First-principles data

r2SCAN meta-GGA gives Mg4Pt15Al in P4/mmm an interband ε2 at 0.5 eV of 51, an interband ε2 at 0.75 eV of 35, an interband ε2 at 1 eV of 32, an interband ε2 at 1.25 eV of 34, an interband ε2 at 1.5 eV of 31 and an interband ε2 at 2 eV of 28.
r2SCAN meta-GGA gives AgAu in I41/amd, No. 141 an interband ε2 at 0.5 eV of 36, an interband ε2 at 0.75 eV of 23, an interband ε2 at 1 eV of 21, an interband ε2 at 1.25 eV of 8.0, an interband ε2 at 1.5 eV of 4.2 and an interband ε2 at 2 eV of 1.7.
r2SCAN meta-GGA gives SnGe3 in P-4m2 an interband ε2 at 3 eV of 18 and an interband ε2 at 5 eV of 11.
r2SCAN meta-GGA predicts that Sr2PtCuN in P4/mmm, No. 123 has an interband ε2 at 0.5 eV of 12, an interband ε2 at 0.75 eV of 9.3, an interband ε2 at 1 eV of 9.1, an interband ε2 at 1.25 eV of 8.8, an interband ε2 at 1.5 eV of 8.9 and an interband ε2 at 2 eV of 12.
r2SCAN meta-GGA gives Pd2Au8In in C2/m, No. 12 an interband ε2 at 0.5 eV of 47, an interband ε2 at 0.75 eV of 19, an interband ε2 at 1 eV of 11, an interband ε2 at 1.25 eV of 9.5, an interband ε2 at 1.5 eV of 11 and an interband ε2 at 2 eV of 12.
r2SCAN meta-GGA predicts that CaLaRh2 in Fm-3m has an interband ε2 at 0.5 eV of 47, an interband ε2 at 0.75 eV of 43, an interband ε2 at 1 eV of 38, an interband ε2 at 1.25 eV of 21, an interband ε2 at 1.5 eV of 16 and an interband ε2 at 2 eV of 12.
r2SCAN meta-GGA predicts that LaMgAu2Al2 in P-3m1, No. 164 has an interband ε2 at 3 eV of 12 and an interband ε2 at 5 eV of 8.8.
r2SCAN meta-GGA predicts that NaPd3O4 in Pm-3n, No. 223 has an interband ε2 at 3 eV of 9.3 and an interband ε2 at 5 eV of 3.8.
r2SCAN meta-GGA gives HfPt5P in P4/mmm, No. 123 an interband ε2 at 0.5 eV of 24, an interband ε2 at 0.75 eV of 26, an interband ε2 at 1 eV of 28, an interband ε2 at 1.25 eV of 26, an interband ε2 at 1.5 eV of 27 and an interband ε2 at 2 eV of 26.
r2SCAN meta-GGA predicts that Y2Rh5ZnGe2 in P4/mbm has an interband ε2 at 0.5 eV of 69, an interband ε2 at 0.75 eV of 50, an interband ε2 at 1 eV of 41, an interband ε2 at 1.25 eV of 34, an interband ε2 at 1.5 eV of 26 and an interband ε2 at 2 eV of 21.
r2SCAN meta-GGA gives YNi5P2 in Immm, No. 71 an interband ε2 at 3 eV of 8.5 and an interband ε2 at 5 eV of 6.3.
r2SCAN meta-GGA predicts that Y3Mg2Ir2PdZn in Amm2, No. 38 has an interband ε2 at 3 eV of 13 and an interband ε2 at 5 eV of 5.3.
r2SCAN meta-GGA gives YbCuBi in P63mc, No. 186 an interband ε2 at 0.5 eV of 24, an interband ε2 at 0.75 eV of 19, an interband ε2 at 1 eV of 15, an interband ε2 at 1.25 eV of 13, an interband ε2 at 1.5 eV of 11 and an interband ε2 at 2 eV of 12.
r2SCAN meta-GGA predicts that GdHg in Pm-3m, No. 221 has an interband ε2 at 3 eV of 9.8 and an interband ε2 at 5 eV of 5.6.
r2SCAN meta-GGA gives TiNi7Sb2As2 in I4/mmm an interband ε2 at 0.5 eV of 71, an interband ε2 at 0.75 eV of 60, an interband ε2 at 1 eV of 40, an interband ε2 at 1.25 eV of 41, an interband ε2 at 1.5 eV of 40 and an interband ε2 at 2 eV of 22.
r2SCAN meta-GGA predicts that hexagonal CoNiP in P-62m, No. 189 has an interband ε2 at 0.5 eV of 30, an interband ε2 at 0.75 eV of 34, an interband ε2 at 1 eV of 37, an interband ε2 at 1.25 eV of 37, an interband ε2 at 1.5 eV of 23 and an interband ε2 at 2 eV of 21.
r2SCAN meta-GGA predicts that SrPtSn2 in P21/m, No. 11 has an interband ε2 at 0.5 eV of 41, an interband ε2 at 0.75 eV of 27, an interband ε2 at 1 eV of 25, an interband ε2 at 1.25 eV of 16, an interband ε2 at 1.5 eV of 12 and an interband ε2 at 2 eV of 12.
r2SCAN meta-GGA gives NbBe3 in R-3m, No. 166 an interband ε2 at 0.5 eV of 60, an interband ε2 at 0.75 eV of 54, an interband ε2 at 1 eV of 38, an interband ε2 at 1.25 eV of 36, an interband ε2 at 1.5 eV of 32 and an interband ε2 at 2 eV of 21.
r2SCAN meta-GGA gives Co3Al2Si in P4/mmm, No. 123 an interband ε2 at 3 eV of 12 and an interband ε2 at 5 eV of 9.3.
r2SCAN meta-GGA predicts that Ti6C5 in C2/m, No. 12 has an interband ε2 at 3 eV of 16 and an interband ε2 at 5 eV of 11.
r2SCAN meta-GGA gives Ru2GaAl in Fm-3m an interband ε2 at 3 eV of 12 and an interband ε2 at 5 eV of 5.4.
r2SCAN meta-GGA predicts that ZrTaNb in I4mm, No. 107 has an interband ε2 at 3 eV of 15 and an interband ε2 at 5 eV of 17.
r2SCAN meta-GGA predicts that Li7Pb2 in P-3m1, No. 164 has an interband ε2 at 3 eV of 15 and an interband ε2 at 5 eV of 4.6.
r2SCAN meta-GGA gives YHfP2 in R-3m, No. 166 an interband ε2 at 3 eV of 11 and an interband ε2 at 5 eV of 9.8.
r2SCAN meta-GGA predicts that Sc3Ni2PdGa3 in P-62m, No. 189 has an interband ε2 at 0.5 eV of 26, an interband ε2 at 0.75 eV of 36, an interband ε2 at 1 eV of 29, an interband ε2 at 1.25 eV of 21, an interband ε2 at 1.5 eV of 17 and an interband ε2 at 2 eV of 23.
r2SCAN meta-GGA predicts that Sr2Pt2Al in Fdd2, No. 43 has an interband ε2 at 0.5 eV of 72, an interband ε2 at 0.75 eV of 43, an interband ε2 at 1 eV of 40, an interband ε2 at 1.25 eV of 29, an interband ε2 at 1.5 eV of 20 and an interband ε2 at 2 eV of 12.
r2SCAN meta-GGA gives Zr3AgGa3 in C2/m, No. 12 an interband ε2 at 0.5 eV of 76, an interband ε2 at 0.75 eV of 40, an interband ε2 at 1 eV of 31, an interband ε2 at 1.25 eV of 23, an interband ε2 at 1.5 eV of 21 and an interband ε2 at 2 eV of 15.
r2SCAN meta-GGA gives NpB2 in P6/mmm an interband ε2 at 3 eV of 15 and an interband ε2 at 5 eV of 8.3.
r2SCAN meta-GGA gives Pt5Ge in P-1, No. 2 an interband ε2 at 3 eV of 13 and an interband ε2 at 5 eV of 8.2.
r2SCAN meta-GGA predicts that Mo3Te4 in R-3, No. 148 has an interband ε2 at 0.5 eV of 39, an interband ε2 at 0.75 eV of 23, an interband ε2 at 1 eV of 11, an interband ε2 at 1.25 eV of 7.7, an interband ε2 at 1.5 eV of 6.5 and an interband ε2 at 2 eV of 12.
r2SCAN meta-GGA predicts that YRh4Bi in F-43m, No. 216 has an interband ε2 at 0.5 eV of 143, an interband ε2 at 0.75 eV of 100, an interband ε2 at 1 eV of 48, an interband ε2 at 1.25 eV of 51, an interband ε2 at 1.5 eV of 50 and an interband ε2 at 2 eV of 24.
r2SCAN meta-GGA gives CrMnRhSi in F-43m an interband ε2 at 3 eV of 18 and an interband ε2 at 5 eV of 10.